First-principles data

crystal, space group, functional, computed difference between the direct and fundamental band gaps (GLLB-SC) [eV]
tetragonal TlInTe2, I4/mcm, GLLB-SC, 0.29